Computed values

r2SCAN+rVV10 gives Au3Pr3Sb4 in I-43d a S_vib at 50 K of 73 J/(mol K), a S_vib at 100 K of 191 J/(mol K), a S_vib at 200 K of 346 J/(mol K), a S_vib at 298 K of 442 J/(mol K), a S_vib at 600 K of 614 J/(mol K) and a S_vib at 1000 K of 741 J/(mol K). PBEsol+DMFT gives GaNi4Ge3 in Im-3m an electronic specific heat coefficient Cel/T of 8.592 mJ/(mol K²). DFT (r2SCAN) gives banalsite (Al4BaNa2Si4O16) in Iba2 a S_vib at 50 K of 27 J/(mol K), a S_vib at 100 K of 108 J/(mol K), a S_vib at 200 K of 286 J/(mol K), a S_vib at 298 K of 443 J/(mol K), a S_vib at 600 K of 807 J/(mol K) and a S_vib at 1000 K of 1120 J/(mol K). r2SCAN+rVV10 predicts that Ag3CeI2Br6 in C2/m has a hull distance of 56 meV per atom, a cohesive energy Ec of 3.03 eV atom⁻¹, a density of states at the Fermi energy of 0.62 per eV per atom, a Sommerfeld constant without mass enhancement of 17.6 mJ/(mol K²), a crystallographic density Dx of 5.43 g/cm3 and a formation energy per atom including spin-orbit coupling of -0.890 eV atom⁻¹.